Simulation summary

1. O5TaV (P2_1/c), neutral vanadium-site vacancy, 4e site (0.35, 0.24, 0.91), under V-rich conditions: DFT-r2SCAN energy of formation with atoms fixed at their unrelaxed positions 17.62 eV, total magnetic moment change ΔM 1 μ_B
2. N36Ti35 (P-31m): DFT-r2SCAN volumetric mass density 5.33 g/cm^3, energy relative to competing phases 6 meV/atom, E_coh 6.66 eV per atom, density of states at the Fermi level 0.38 per eV per atom
3. F6K5Tl (C2/m): DFT-r2SCAN calculated bandgap 5.25 eV
4. InGaZnO4 (P2/m), N on O's site next to Zn on Ga's site, an ordered alloy: DFT-HSE06 (remark: the host may rearrange around N_O–Zn_Ga(+4); N_O–Zn_Ga(+4) may not be converged; shallow levels aren't counted) highest stable charge state q_max 4 e
5. Cu2Eu3P4Zn2 (P-3m1): DFT-r2SCAN L* 69, CIELAB a* -3, colour coordinate b* -1, C*_ab 3
6. Nb2VW (Fm-3m): DFT-r2SCAN L* 79, CIELAB a* -1, colour coordinate b* 2, C*_ab 2
7. F6NaRu (R-3), under biaxial strain of +1% in the (0001) plane: DFT (LDA) total magnetic moment per atom 0.38 μ_B/atom
8. BaSi (Pnma): DFT-r2SCAN spectral position of the reflectivity minimum 600 nm, dip reflectance 35 %